DFT results

LaCaSe2 (space group I41/amd) / r²SCAN / volume of the conventional unit cell (Z = 4) 437.8 Å³ / volume per atom 27.36 Å³
Sc2Sr2BaO6 (space group I4/mmm) / GGA-PBEsol / unit cell volume 339.9 Å³ / number of atoms in the cell 22 / volume per atom 15.45 Å³
NiHf3N (space group Cmcm) / BEEF-vdW / volume of the conventional unit cell 313.8 Å³ / number of atoms in the cell 20
UScF6 (space group Fm-3m) / r2SCAN+U / unit cell volume 658.6 Å³ / number of atoms in the cell 32